Simulation summary

| crystal | space group | case | functional | remark | result |
|---|---|---|---|---|---|
| Cu3MgFe2O8 | No. 166 | - | r2SCAN+U | - | unscreened Drude plasma frequency ħω_p 1.46 eV; minimum unscreened plasma energy over polarizations 1.29 eV; absorptance averaged over the solar spectrum in the opaque limit 74 %; T_vis of a 10 nm film 56 %; avg. Im ε_inter for λ from 800 to 2500 nm 3.6 |
| ordered ScIn0.8Al0.2 | No. 123 | - | r2SCAN | - | density of states at the Fermi energy 0.53 per eV per atom |
| amorphous silicon magnesium aluminum oxide (Si0.59Mg0.33Al0.08O1.63) | - | - | r2SCAN+rVV10 | a learned potential made the glass; this method failed its lab check; its conductivities tend to be low | vibrational thermal conductivity at 600 K in the Allen–Feldman model 1.21 W m-1 K-1 |
| Y2Rh3Ir | No. 166 | - | r2SCAN | - | shear modulus G 73.2 GPa; Young's modulus 193 GPa; Poisson coefficient 0.32; mass per unit volume 10.7 g/cm³; bulk modulus 179 GPa; universal anisotropy index (5G_V/G_R + K_V/K_R − 6) 0.31 |
| Hf6IrSb2 | No. 189 | - | r2SCAN | - | avg. Im ε_inter for λ from 800 to 2500 nm 31 |
| dehydroxylated pyrophyllite (Al2Si4O11) | P-1 | +2.25% biaxial strain in the (001) plane | G0W0+BSE | - | E_b (lowest direct exciton) 1.119 eV; energy of the lowest optically active exciton 5.955 eV; refractive index at λ = 589 nm from the Bethe–Salpeter equation 1.581 |
| Y4Al2O9 | P21/c | interstitial Y | r2SCAN with HSE06 band edges | - | zero-phonon line energy E_ZPL for capture of a hole by the defect with charge +2 4.92 eV; lattice relaxation energy for hole capture by the +2 charge state 1.30 eV; average phonon energy ⟨ħω⟩ for hole trapping at a defect of charge +2 60 meV; S (Huang–Rhys, lower bound) for h⁺ capture at q = +2 21.6; crossing-point barrier for nonradiative multiphonon hole capture by the center in charge state +2 2.53 eV; peak photon energy emitted if hole capture by the +2 charge state is radiative 3.63 eV |
| Bi15Po2O16Cl15 | No. 99 | - | r2SCAN+rVV10 | - | enthalpy of formation -1.41 eV/atom |